Calculated properties

When NaN3 (sodium azide) in No. 166 is calculated with PBEsol, the formation energy per atom is -0.18 eV per atom. Measurements on NaN3 (R-3m) find a formation enthalpy of 21.7 kJ/mol (298.15 K).

We ran r2SCAN on YV5Co3 in No. 51 and found that its formation energy per atom is -0.08 eV per atom.